DFT results

Sc3TiCu2 (P4mm) by DFT-r2SCAN -> absorption cross section per particle volume (C_abs/V) for a small sphere immersed in water, 400 to 700 nm 24 μm²/μm³, absorption cross section per particle volume (C_abs/V) for a small sphere immersed in water, 700 to 1350 nm 6.2 μm²/μm³
Co2LaAsN (No. 63) by DFT-r2SCAN -> ρλ along the worst axis 36.9 ×10⁻¹⁶ Ω m²
Cs8As2Te (No. 71) by r2SCAN with spin–orbit coupling -> VB spin splitting 0.00 meV, valence-band spin-splitting coefficient α 0.00 eV Å, CB spin splitting 0.00 meV, spin-splitting strength α in the conduction band 0.00 eV Å
SnCuMg14 (No. 187), 119Sn Mössbauer resonance by DFT-r2SCAN -> isomeric shift of Sn referred to CaSnO3 or SnO2 2.25 mm/s, Sn quadrupole splitting -0.25 mm/s, Vzz(Sn) 2.98 ×10²¹ V/m², asymmetry parameter of the electric field gradient at Sn 0.00
Bi3SnPd12 (No. 123) by DFT-r2SCAN -> absorption cross section per particle volume (C_abs/V) for a small sphere immersed in water, 400 to 700 nm 13 μm²/μm³, absorption cross section per particle volume (C_abs/V) for a small sphere immersed in water, 700 to 1350 nm 3.4 μm²/μm³
B2 SrTe by r2SCAN with spin–orbit coupling -> VB spin splitting 0.00 meV, valence-band spin-splitting coefficient α 0.00 eV Å, CB spin splitting 0.00 meV, spin-splitting strength α in the conduction band 0.00 eV Å
Ga3Au2Ag3 (No. 63) by DFT-r2SCAN -> Ag 4d contribution to N(EF) in states per eV per Ag atom 0.050, Au 5d contribution to N(EF) in states per eV per Au atom 0.076, Ga 4s contribution to N(EF) in states per eV per Ga atom 0.093, Ga 4p contribution to N(EF) in states per eV per Ga atom 0.34
HfRu on a SiGe(100) substrate by r2SCAN with HSE06 band edges (remark: this method failed its lab check) -> n-type Schottky barrier height 0.59 eV, p-type Schottky barrier height 0.44 eV